{"formula": "GdSO₄F", "sg": "Pnma, No. 62", "xc": "DFT (r2SCAN)", "cell volume V (28 atoms) [Å³]": 383.3}
{"formula": "In₂Cu₃Ge", "sg": "Amm2, No. 38", "xc": "PET-OMAD-S (machine-learned potential)", "cell volume V [Å³]": 195.2, "number of atoms in the cell": 12, "volume per atom [Å³]": 16.27}
{"formula": "LaNi2Sn2", "sg": "I4/mmm", "xc": "DFT-PBEsol", "cell volume V [Å³]": 202.2, "number of formula units Z": 2, "volume per atom [Å³]": 20.23}
{"formula": "GeSi₃", "sg": "P2/m, No. 10", "xc": "GFN1-xTB (tight binding)", "cell volume V [Å³]": 180.5, "number of formula units Z": 2}
{"formula": "HoAl₃B₄O₁₂", "sg": "R32, No. 155", "xc": "DFT (r2SCAN)", "cell volume V (hexagonal axes) [Å³]": 537.0, "number of formula units Z": 3}
{"formula": "Lu₂AsBi", "sg": "R3̄m, No. 166", "xc": "OFR2", "cell volume V (hexagonal axes) [Å³]": 305.1, "number of atoms in the cell": 12}
{"formula": "GaAs", "xc": "GFN1-xTB (tight binding)", "cell volume V [Å³]": 192.7, "number of formula units Z": 4}
{"formula": "ZrHfSi₂", "sg": "P2₁/m, No. 11", "xc": "DFT-PBE", "cell volume V [Å³]": 139.8, "number of atoms in the cell": 8, "volume per atom [Å³]": 17.48}
{"formula": "Cu2FeAlO4", "sg": "R-3m", "xc": "r2SCAN+U", "cell volume V (hexagonal axes, 24 atoms) [Å³]": 255.8}
{"formula": "SnSi2Ge3", "sg": "Cmc21", "xc": "DFT-PBEsol", "cell volume V [Å³]": 559.5, "number of atoms in the cell": 24, "volume per atom [Å³]": 23.31}
{"formula": "AlCuRu", "sg": "I4mm, No. 107", "xc": "DFT-PBEsol", "cell volume V [Å³]": 76.98, "number of atoms in the cell": 6, "volume per atom [Å³]": 12.83}
{"formula": "IrLi₂TeSe₅", "sg": "P1̄, No. 2", "xc": "hybrid DFT (HSE06)", "cell volume V [Å³]": 401.2, "number of atoms in the cell": 18, "volume per atom [Å³]": 22.29}